Compound, Space group, Method, Remark, Result
CuGePS, "R3m, rhombohedral", HSE06 + SOC, -, 300 K conductivity-to-relaxation-time ratio (undoped) 1.5e-05 ×10¹⁸ per Ω m s; 600 K conductivity-to-relaxation-time ratio (undoped) 0.022 ×10¹⁸ per Ω m s; 900 K conductivity-to-relaxation-time ratio (undoped) 0.31 ×10¹⁸ per Ω m s
LaBiOSe2, P4/nmm, r²SCAN + SOC, "The undoped crystal's own electrons and holes change the coefficient by 10 μV/K or more up to 10¹⁹ per cm³ at 600 K and up to 10²⁰ at 900 K, and the second set's often at heavier doping and lower temperature too. Those values, of which some even have their sign reversed, hang on the gap, and on giving electrons and holes the same relaxation time. r2SCAN usually makes a gap too narrow. HSE06 gives these bands a gap of 0.44 eV", "intrinsic σ/τ along the a axis at 300 K 0.018 ×10¹⁸ per Ω m s; intrinsic σ/τ along the a axis at 600 K 0.99 ×10¹⁸ per Ω m s; intrinsic σ/τ along the a axis at 900 K 4.5 ×10¹⁸ per Ω m s; conductivity-to-relaxation-time ratio (undoped, c direction, 300 K) 2.3e-05 ×10¹⁸ per Ω m s; conductivity-to-relaxation-time ratio (undoped, c direction, 600 K) 0.0014 ×10¹⁸ per Ω m s; conductivity-to-relaxation-time ratio (undoped, c direction, 900 K) 0.0099 ×10¹⁸ per Ω m s"
C4H6ClCuN10, "P2/c, monoclinic", r²SCAN + SOC, "The undoped crystal's own electrons and holes change the coefficient by 10 μV/K or more up to 10¹⁸ per cm³ at 300 K, up to 10²⁰ at 600 K and up to 10²⁰ at 900 K, and the second set's often at heavier doping and lower temperature too. Those values hang on the gap, and on giving electrons and holes the same relaxation time. r2SCAN usually makes a gap too narrow. HSE06 gives these bands a gap of 1.34 eV; The holes are so heavy that they may hop rather than move in bands, which the calculation assumes", intrinsic conductivity normalised by the scattering time τ along the axis of highest σ at 300 K 0.0025 ×10¹⁸ per Ω m s; intrinsic conductivity normalised by the scattering time τ along the axis of highest σ at 600 K 0.32 ×10¹⁸ per Ω m s; intrinsic conductivity normalised by the scattering time τ along the axis of highest σ at 900 K 1.5 ×10¹⁸ per Ω m s; undoped electrical conductivity over relaxation time along the second principal axis at 300 K 0.00042 ×10¹⁸ per Ω m s; undoped electrical conductivity over relaxation time along the second principal axis at 600 K 0.033 ×10¹⁸ per Ω m s; undoped electrical conductivity over relaxation time along the second principal axis at 900 K 0.14 ×10¹⁸ per Ω m s
RhSi3P3, "P2_1, monoclinic", r²SCAN + SOC, -, 900 K conductivity-to-relaxation-time ratio (undoped) 0.0027 ×10¹⁸ per Ω m s
AgSnSbS4, "Imma, orthorhombic", HSE06 + SOC, -, "conductivity-to-relaxation-time ratio (undoped, c direction, 300 K) 0.00077 ×10¹⁸ per Ω m s; conductivity-to-relaxation-time ratio (undoped, c direction, 600 K) 0.13 ×10¹⁸ per Ω m s; conductivity-to-relaxation-time ratio (undoped, c direction, 900 K) 0.88 ×10¹⁸ per Ω m s"
ReTe2, "P-1, triclinic", r²SCAN + SOC, "The undoped crystal's own electrons and holes change the coefficient by 10 μV/K or more up to 10¹⁹ per cm³ at 600 K and up to 10²⁰ at 900 K, and the second set's often at heavier doping and lower temperature too. Those values hang on the gap, and on giving electrons and holes the same relaxation time. r2SCAN usually makes a gap too narrow. HSE06 gives these bands a gap of 0.81 eV", "relaxation-time-normalized conductivity at 300 K (undoped, third-highest principal value) 0.00017 ×10¹⁸ per Ω m s; relaxation-time-normalized conductivity at 600 K (undoped, third-highest principal value) 0.063 ×10¹⁸ per Ω m s; relaxation-time-normalized conductivity at 900 K (undoped, third-highest principal value) 0.54 ×10¹⁸ per Ω m s"
Cu2ZrSe2S, "C2/m, monoclinic", r²SCAN + SOC, "The undoped crystal's own electrons and holes change the coefficient by 10 μV/K or more up to 10¹⁸ per cm³ at 600 K and up to 10¹⁹ at 900 K, and the second set's often at heavier doping and lower temperature too. Those values hang on the gap, and on giving electrons and holes the same relaxation time. r2SCAN usually makes a gap too narrow", "relaxation-time-normalized conductivity at 300 K (undoped, third-highest principal value) 3.4e-06 ×10¹⁸ per Ω m s; relaxation-time-normalized conductivity at 600 K (undoped, third-highest principal value) 0.0040 ×10¹⁸ per Ω m s; relaxation-time-normalized conductivity at 900 K (undoped, third-highest principal value) 0.053 ×10¹⁸ per Ω m s"
geversite (PtSb2), -, HSE06 + SOC, -, 300 K conductivity-to-relaxation-time ratio (undoped) 0.39 ×10¹⁸ per Ω m s; 600 K conductivity-to-relaxation-time ratio (undoped) 3.6 ×10¹⁸ per Ω m s; 900 K conductivity-to-relaxation-time ratio (undoped) 10 ×10¹⁸ per Ω m s
Sn3O4, Pbam, r²SCAN + SOC, "The undoped crystal's own electrons and holes change the coefficient by 10 μV/K or more up to 10¹⁸ per cm³ at 900 K, and the second set's often at heavier doping and lower temperature too. Those values hang on the gap, and on giving electrons and holes the same relaxation time. r2SCAN usually makes a gap too narrow. HSE06 gives these bands a gap of 1.77 eV", 600 K conductivity-to-relaxation-time ratio (undoped) 2.7e-05 ×10¹⁸ per Ω m s; 900 K conductivity-to-relaxation-time ratio (undoped) 0.0039 ×10¹⁸ per Ω m s
AuGeP, "C2, monoclinic", HSE06 + SOC, -, 300 K conductivity-to-relaxation-time ratio (undoped) 2.3e-05 ×10¹⁸ per Ω m s; 600 K conductivity-to-relaxation-time ratio (undoped) 0.021 ×10¹⁸ per Ω m s; 900 K conductivity-to-relaxation-time ratio (undoped) 0.30 ×10¹⁸ per Ω m s
SrAg2GeSe2S2, "C2, monoclinic", HSE06 + SOC, -, "intrinsic conductivity normalised by the scattering time τ along the axis of highest σ at 600 K 8.6e-05 ×10¹⁸ per Ω m s; intrinsic conductivity normalised by the scattering time τ along the axis of highest σ at 900 K 0.0055 ×10¹⁸ per Ω m s; undoped electrical conductivity over relaxation time along the second principal axis at 600 K 6.8e-05 ×10¹⁸ per Ω m s; undoped electrical conductivity over relaxation time along the second principal axis at 900 K 0.0044 ×10¹⁸ per Ω m s; relaxation-time-normalized conductivity at 600 K (undoped, third-highest principal value) 3.8e-05 ×10¹⁸ per Ω m s; relaxation-time-normalized conductivity at 900 K (undoped, third-highest principal value) 0.0025 ×10¹⁸ per Ω m s"
LaAs2P3, "P2_1/m, monoclinic", HSE06 + SOC, -, intrinsic conductivity normalised by the scattering time τ along the axis of highest σ at 300 K 0.39 ×10¹⁸ per Ω m s; intrinsic conductivity normalised by the scattering time τ along the axis of highest σ at 600 K 2.7 ×10¹⁸ per Ω m s; intrinsic conductivity normalised by the scattering time τ along the axis of highest σ at 900 K 6.5 ×10¹⁸ per Ω m s; undoped electrical conductivity over relaxation time along the second principal axis at 300 K 0.39 ×10¹⁸ per Ω m s; undoped electrical conductivity over relaxation time along the second principal axis at 600 K 2.6 ×10¹⁸ per Ω m s; undoped electrical conductivity over relaxation time along the second principal axis at 900 K 6.4 ×10¹⁸ per Ω m s
AgO, P21/c, r²SCAN + SOC, "The undoped crystal's own electrons and holes change the coefficient by 10 μV/K or more up to 10¹⁹ per cm³ at 300 K, up to 10²⁰ at 600 K and up to 10²¹ at 900 K, and the second set's often at heavier doping and lower temperature too. Those values, of which some even have their sign reversed, hang on the gap, and on giving electrons and holes the same relaxation time. r2SCAN usually makes a gap too narrow. HSE06 gives these bands a gap of 0.84 eV", intrinsic conductivity normalised by the scattering time τ along the axis of highest σ at 300 K 0.46 ×10¹⁸ per Ω m s; intrinsic conductivity normalised by the scattering time τ along the axis of highest σ at 600 K 6.5 ×10¹⁸ per Ω m s; intrinsic conductivity normalised by the scattering time τ along the axis of highest σ at 900 K 19 ×10¹⁸ per Ω m s; undoped electrical conductivity over relaxation time along the second principal axis at 300 K 0.19 ×10¹⁸ per Ω m s; undoped electrical conductivity over relaxation time along the second principal axis at 600 K 2.6 ×10¹⁸ per Ω m s; undoped electrical conductivity over relaxation time along the second principal axis at 900 K 7.9 ×10¹⁸ per Ω m s
YPS, "Pnma, orthorhombic", r²SCAN + SOC, "The undoped crystal's own electrons and holes change the coefficient by 10 μV/K or more up to 10¹⁹ per cm³ at 600 K and up to 10²⁰ at 900 K, and the second set's often at heavier doping and lower temperature too. Those values, of which some even have their sign reversed, hang on the gap, and on giving electrons and holes the same relaxation time. r2SCAN usually makes a gap too narrow. HSE06 gives these bands a gap of 0.89 eV", "conductivity-to-relaxation-time ratio (undoped, c direction, 300 K) 4.1e-05 ×10¹⁸ per Ω m s; conductivity-to-relaxation-time ratio (undoped, c direction, 600 K) 0.012 ×10¹⁸ per Ω m s; conductivity-to-relaxation-time ratio (undoped, c direction, 900 K) 0.095 ×10¹⁸ per Ω m s"
DyCuOSe, "P4/nmm, tetragonal", r²SCAN + SOC, -, "intrinsic σ/τ along the a axis at 900 K 0.00025 ×10¹⁸ per Ω m s; conductivity-to-relaxation-time ratio (undoped, c direction, 900 K) 0.00012 ×10¹⁸ per Ω m s"
Cu2O3, "Fdd2, orthorhombic", r²SCAN + SOC, "The undoped crystal's own electrons and holes change the coefficient by 10 μV/K or more up to 10¹⁸ per cm³ at 300 K, up to 10²⁰ at 600 K and up to 10²¹ at 900 K, and the second set's often at heavier doping and lower temperature too. Those values, of which some even have their sign reversed, hang on the gap, and on giving electrons and holes the same relaxation time. r2SCAN usually makes a gap too narrow. HSE06 gives these bands a gap of 1.52 eV; The holes are so heavy that they may hop rather than move in bands, which the calculation assumes", "conductivity-to-relaxation-time ratio (undoped, c direction, 300 K) 0.0061 ×10¹⁸ per Ω m s; conductivity-to-relaxation-time ratio (undoped, c direction, 600 K) 0.78 ×10¹⁸ per Ω m s; conductivity-to-relaxation-time ratio (undoped, c direction, 900 K) 4.2 ×10¹⁸ per Ω m s"